Simulation summary

crystal; symmetry; method; mass per unit volume [g/cc]; signed distance to the hull of all other phases (positive above) [meV atom⁻¹]; cohesive energy of the solid [eV atom⁻¹]
tetragonal Cu16Zn8Sn7MoS32; I-4; r²SCAN; 4.60; 24; 3.65